Compound & Symmetry & Theory & PDOS(EF) of lanthanum 5d orbitals per eV per atom of La & PDOS(EF) of lanthanum 4f orbitals per eV per atom of La & PDOS(EF) of scandium 3d orbitals per eV per atom of Sc & PDOS(EF) of tin 5s orbitals per eV per atom of Sn & PDOS(EF) of tin 5p orbitals per eV per atom of Sn \\
\hline
tetragonal LaScSn & P4/nmm, no. 129 & r2SCAN & 0.52 & 0.081 & 0.97 & 0.012 & 0.11 \\